Within r2SCAN, ScZr2 (Cmcm) is found to have a C_v(50 K) of 23.4 J/(mol K), a C_v(100 K) of 52.2 J/(mol K), a C_v(200 K) of 67.8 J/(mol K), a C_v(298 K) of 71.7 J/(mol K), a C_v(600 K) of 74.1 J/(mol K) and a C_v(1000 K) of 74.4 J/(mol K).

Within r2SCAN+U, ZnMnO3 (R-3) is found to have a C_v(50 K) of 10.0 J/(mol K), a C_v(100 K) of 31.5 J/(mol K), a C_v(200 K) of 69.5 J/(mol K), a C_v(298 K) of 92.0 J/(mol K), a C_v(600 K) of 114.5 J/(mol K) and a C_v(1000 K) of 121.0 J/(mol K).

AlCa₃Na₃Sb₄ (P6₃mc, #186) was studied in r2SCAN+rVV10, where its C_v(50 K) equals 110 J/(mol K), its C_v(100 K) equals 197 J/(mol K), its C_v(200 K) equals 249 J/(mol K), its C_v(298 K) equals 262 J/(mol K), its C_v(600 K) equals 272 J/(mol K) and its C_v(1000 K) equals 273 J/(mol K).

Within r2SCAN, chalcopyrite zinc tin nitride (ZnSnN2) (I4̄2d, #122) is found to have a C_v(50 K) of 14.0 J/(mol K), a C_v(100 K) of 34.4 J/(mol K), a C_v(200 K) of 60.0 J/(mol K), a C_v(298 K) of 75.6 J/(mol K), a C_v(600 K) of 92.4 J/(mol K) and a C_v(1000 K) of 96.8 J/(mol K).

Within r2SCAN+rVV10, Cs₂O₂Pt (I4/mmm, #139) is found to have a C_v(50 K) of 63.0 J/(mol K), a C_v(100 K) of 88.5 J/(mol K), a C_v(200 K) of 104.0 J/(mol K), a C_v(298 K) of 111.5 J/(mol K), a C_v(600 K) of 120.0 J/(mol K) and a C_v(1000 K) of 123.0 J/(mol K).

Ba₂Se₄V (P2₁/m, #11) was studied in r2SCAN+rVV10, where its C_v(50 K) equals 86.8 J/(mol K), its C_v(100 K) equals 131.6 J/(mol K), its C_v(200 K) equals 158.2 J/(mol K), its C_v(298 K) equals 166.6 J/(mol K), its C_v(600 K) equals 172.2 J/(mol K) and its C_v(1000 K) equals 173.6 J/(mol K).

YAsO3 (R3m) was studied in r2SCAN, where its C_v(50 K) equals 21.5 J/(mol K), its C_v(100 K) equals 47.0 J/(mol K), its C_v(200 K) equals 80.0 J/(mol K), its C_v(298 K) equals 97.5 J/(mol K), its C_v(600 K) equals 116.0 J/(mol K) and its C_v(1000 K) equals 121.5 J/(mol K).

Within r2SCAN+rVV10, Ba4As2S (I-42d) is found to have a C_v(50 K) of 93.8 J/(mol K), a C_v(100 K) of 144.2 J/(mol K), a C_v(200 K) of 165.9 J/(mol K), a C_v(298 K) of 170.8 J/(mol K), a C_v(600 K) of 173.6 J/(mol K) and a C_v(1000 K) of 174.3 J/(mol K).

O₆SbScSr₂ (P2₁/c, #14) was studied in r2SCAN, where its C_v(50 K) equals 34 J/(mol K), its C_v(100 K) equals 91 J/(mol K), its C_v(200 K) equals 163 J/(mol K), its C_v(298 K) equals 198 J/(mol K), its C_v(600 K) equals 234 J/(mol K) and its C_v(1000 K) equals 243 J/(mol K).

MnNiO₆Sc₂ (P2₁/c, #14) was studied in r2SCAN+U, where its C_v(50 K) equals 15 J/(mol K), its C_v(100 K) equals 60 J/(mol K), its C_v(200 K) equals 141 J/(mol K), its C_v(298 K) equals 186 J/(mol K), its C_v(600 K) equals 230 J/(mol K) and its C_v(1000 K) equals 242 J/(mol K).

IrNiO₆Pt (P3̄1c, #163) was studied in r2SCAN+U, where its C_v(50 K) equals 22.5 J/(mol K), its C_v(100 K) equals 62.1 J/(mol K), its C_v(200 K) equals 126.0 J/(mol K), its C_v(298 K) equals 164.7 J/(mol K), its C_v(600 K) equals 206.1 J/(mol K) and its C_v(1000 K) equals 217.8 J/(mol K).

Within r2SCAN, BaIn₂Ir (Cmcm, #63) is found to have a C_v(50 K) of 55.2 J/(mol K), a C_v(100 K) of 84.0 J/(mol K), a C_v(200 K) of 95.2 J/(mol K), a C_v(298 K) of 97.6 J/(mol K), a C_v(600 K) of 99.2 J/(mol K) and a C_v(1000 K) of 99.6 J/(mol K).

La3MgBi5 (P63/mcm) was studied in r2SCAN+rVV10, where its C_v(50 K) equals 138.6 J/(mol K), its C_v(100 K) equals 193.5 J/(mol K), its C_v(200 K) equals 216.0 J/(mol K), its C_v(298 K) equals 220.5 J/(mol K), its C_v(600 K) equals 223.2 J/(mol K) and its C_v(1000 K) equals 224.1 J/(mol K).

Within r2SCAN, B₂C₂Mg (Cmce, #64) is found to have a C_v(50 K) of 3.0 J/(mol K), a C_v(100 K) of 15.5 J/(mol K), a C_v(200 K) of 41.0 J/(mol K), a C_v(298 K) of 62.0 J/(mol K), a C_v(600 K) of 98.5 J/(mol K) and a C_v(1000 K) of 113.5 J/(mol K).

BaMnNd₂S₅ (I4/mcm, #140) was studied in r2SCAN, where its C_v(50 K) equals 75.6 J/(mol K), its C_v(100 K) equals 144.9 J/(mol K), its C_v(200 K) equals 194.4 J/(mol K), its C_v(298 K) equals 209.7 J/(mol K), its C_v(600 K) equals 220.5 J/(mol K) and its C_v(1000 K) equals 223.2 J/(mol K).

silver sulfite (Ag₂SO₃) (P2₁/c, #14) was studied in r2SCAN, where its C_v(50 K) equals 45.0 J/(mol K), its C_v(100 K) equals 73.2 J/(mol K), its C_v(200 K) equals 100.2 J/(mol K), its C_v(298 K) equals 115.8 J/(mol K), its C_v(600 K) equals 136.8 J/(mol K) and its C_v(1000 K) equals 144.6 J/(mol K).

Within r2SCAN, PbFCl-type zirconium oxysulfide (ZrOS) is found to have a C_v(50 K) of 6.0 J/(mol K), a C_v(100 K) of 24.0 J/(mol K), a C_v(200 K) of 49.5 J/(mol K), a C_v(298 K) of 60.9 J/(mol K), a C_v(600 K) of 70.8 J/(mol K) and a C_v(1000 K) of 73.2 J/(mol K).

IrS4 (P21/c) was studied in r2SCAN+rVV10, where its C_v(50 K) equals 20.0 J/(mol K), its C_v(100 K) equals 53.5 J/(mol K), its C_v(200 K) equals 93.0 J/(mol K), its C_v(298 K) equals 108.0 J/(mol K), its C_v(600 K) equals 120.0 J/(mol K) and its C_v(1000 K) equals 123.0 J/(mol K).

Na2Zn(SeO4)2·2H2O (P-1) was studied in r2SCAN, where its C_v(50 K) equals 65 J/(mol K), its C_v(100 K) equals 148 J/(mol K), its C_v(200 K) equals 249 J/(mol K), its C_v(298 K) equals 308 J/(mol K), its C_v(600 K) equals 388 J/(mol K) and its C_v(1000 K) equals 424 J/(mol K).

Within r2SCAN, Li2SiO3 (Cmc21) is found to have a C_v(50 K) of 6.0 J/(mol K), a C_v(100 K) of 27.0 J/(mol K), a C_v(200 K) of 70.2 J/(mol K), a C_v(298 K) of 97.2 J/(mol K), a C_v(600 K) of 130.8 J/(mol K) and a C_v(1000 K) of 142.2 J/(mol K). Experiment gives it a heat capacity of 23.68 cal/(mol K) (298 K).

Within r2SCAN, ClO₄RbSZn (P2₁/c, #14) is found to have a C_v(50 K) of 56.8 J/(mol K), a C_v(100 K) of 91.2 J/(mol K), a C_v(200 K) of 125.6 J/(mol K), a C_v(298 K) of 146.4 J/(mol K), a C_v(600 K) of 178.4 J/(mol K) and a C_v(1000 K) of 190.4 J/(mol K).

strontium orthotellurate (Sr₃TeO₆) (P2₁/c, #14) was studied in r2SCAN, where its C_v(50 K) equals 43 J/(mol K), its C_v(100 K) equals 99 J/(mol K), its C_v(200 K) equals 166 J/(mol K), its C_v(298 K) equals 200 J/(mol K), its C_v(600 K) equals 234 J/(mol K) and its C_v(1000 K) equals 244 J/(mol K).

Within r2SCAN+U, BiNiO₆Ta (P4₂nm, #102) is found to have a C_v(50 K) of 27.0 J/(mol K), a C_v(100 K) of 72.9 J/(mol K), a C_v(200 K) of 138.6 J/(mol K), a C_v(298 K) of 173.7 J/(mol K), a C_v(600 K) of 208.8 J/(mol K) and a C_v(1000 K) of 218.7 J/(mol K).

Within r2SCAN, AgCu₇ (P4/mmm, #123) is found to have a C_v(50 K) of 54.4 J/(mol K), a C_v(100 K) of 130.4 J/(mol K), a C_v(200 K) of 177.6 J/(mol K), a C_v(298 K) of 188.8 J/(mol K), a C_v(600 K) of 196.8 J/(mol K) and a C_v(1000 K) of 198.4 J/(mol K).